First-principles data

r2SCAN meta-GGA run on Al2BP3 [P3m1], +3% uniaxial strain parallel to [0001] finished: average Poisson strain = -0.616 %
r2SCAN meta-GGA run on TaPt2Ni [I4/mmm], +1% uniaxial strain parallel to [001] finished: average Poisson strain = -0.350 %
HSE06 hybrid DFT run on ilmenite-type MgGeO3 [R-3], -0.5% uniaxial strain parallel to [1-100] finished: average Poisson strain = 0.135 %
r2SCAN meta-GGA run on La2W4SiGe3C2 [I4mm], +1.6% uniaxial strain along [110] finished: average Poisson strain = -0.300 %
r2SCAN meta-GGA run on HgHfCl6 [R-3], +3% uniaxial strain parallel to [0001] finished: average Poisson strain = -0.979 %
r2SCAN meta-GGA run on BaAu2Ga2 [I4/mmm], +1.5% uniaxial strain parallel to [001] finished: average Poisson strain = -0.516 %
r2SCAN meta-GGA run on BaSrTe2 [P4/mmm], +1% uniaxial strain parallel to [001] finished: average Poisson strain = -0.116 %
HSE06+D3 run on 3R-WS2, -0.8% uniaxial strain parallel to [1-100] finished: average Poisson strain = 0.176 %
r2SCAN meta-GGA run on 8H-SiC [P63mc], -1.5% uniaxial strain along [1-100] finished: average Poisson strain = 0.217 %